Computed values

Formula, Symmetry, Functional, Result
CrNi4Pt7, P-1, DFT (r2SCAN), unit cell volume 166.0 Å³; number of formula units Z 1
TaNi₄Al₃, P4/mmm, DFT-PBEsol, unit cell volume 97.90 Å³; number of formula units Z 1
PbSn₄S₅, I4/mmm, PET-OMat-S (machine-learned potential), volume of the unit cell 508.8 Å³; number of atoms in the cell 20
LuTa₃O₉, P2₁/m, r2SCANh, cell volume (Z = 2) 314.3 Å³
Mg₃AuAl₃Si₂, P6̄2m, DFT (r2SCAN), unit-cell volume (Z = 1) 157.8 Å³
Ge3Si, P63mc, DFT (LDA), unit cell volume (8 atoms) 172.4 Å³
Hf₂Sn, P6₃/mmc, DFT (r2SCAN), volume of the conventional unit cell 127.9 Å³; number of formula units Z 2; volume per atom 21.32 Å³
CaZn₃O₄, R3̄m, rigid-ion Morse (force field), unit cell volume (hexagonal axes) 242.7 Å³; number of atoms in the cell 24
Pt₃BiSb₂, Cmcm, DFT (r2SCAN), cell volume (Z = 4) 518.2 Å³; volume per atom 21.59 Å³
Lu₂V₂O₇, P1̄, r2SCAN+U, cell volume V (22 atoms) 306.9 Å³; volume per atom 13.95 Å³
Zr2TiSnO8, Pmma, DFT-PBEsol, unit cell volume 288.6 Å³; number of atoms in the cell 24
ordered InP₀.₅As₀.₅, P3m1, DFT (LDA), volume of the unit cell (12 atoms) 312.4 Å³
Ti₂RuB₂, P4/mbm, SevenNet-l3i5 (machine-learned potential), volume of the unit cell (Z = 2) 111.6 Å³
KSn₂Br₅, I4/mcm, DFT (r2SCAN), volume of the conventional unit cell (Z = 4) 1038 Å³
fcc scandium dihydride, -, DFT-PBEsol, volume of the conventional unit cell 105.7 Å³; number of atoms in the cell 12
Sc₂Ta₂N, C2/m, DFT (r2SCAN), volume of the unit cell 2505 Å³; number of formula units Z 30
tantalum nickel sulfide, Cmcm, r2SCAN+D3, cell volume V 625.9 Å³; number of formula units Z 4; volume per atom 19.56 Å³
CdZnO2, Pna21, hybrid DFT (HSE06), unit-cell volume 223.0 Å³; number of formula units Z 4
SiS2, P42/mnm, DFT-PBEsol, volume of the unit cell (6 atoms) 102.8 Å³; volume per atom 17.14 Å³
olivine-type cadmium orthogermanate, -, r2SCAN+rVV10, unit cell volume 380.2 Å³; number of atoms in the cell 28; volume per atom 13.58 Å³
In₂Ga₃AlP₆, P3m1, DFT-PBEsol, cell volume (12 atoms) 262.2 Å³; volume per atom 21.85 Å³
Sr₃Sn₅, Cmcm, DFT (r2SCAN), volume of the conventional unit cell 1017 Å³; number of formula units Z 4
RbC₂N₂Br, C2/m, DFT-PBEsol, unit cell volume 341.6 Å³; number of atoms in the cell 12
K₂CuAs, Cmcm, r2SCAN+rVV10, volume of the unit cell (Z = 4) 433.1 Å³
Rh2Si, Pnma, r2SCAN+D4, unit cell volume (Z = 4) 155.9 Å³
LuB₂C₂, I4/mcm, LAK, unit cell volume (20 atoms) 197.1 Å³; volume per atom 9.857 Å³
Ag₂GeS₃, Cmc2₁, PET-MAD-S 1.6 (machine-learned potential), conventional cell volume (Z = 4) 536.7 Å³; volume per atom 22.36 Å³
Sc₄Nb₄PbC₆, P2/m, DFT (r2SCAN), unit cell volume (15 atoms) 224.7 Å³
TaNb2W2Mo, Amm2, r2SCAN+SOC, cell volume 201.1 Å³; number of formula units Z 2
TiNb₂Cr, P4/mmm, DFT (r2SCAN), unit cell volume 64.44 Å³; number of atoms in the cell 4
α-CTa2, P-3m1, DFT-PBEsol, unit cell volume (3 atoms) 40.92 Å³
NiCu₂Zn, P4/mmm, CHGNet 0.3.0 (machine-learned potential), cell volume 47.86 Å³; number of atoms in the cell 4; volume per atom 11.96 Å³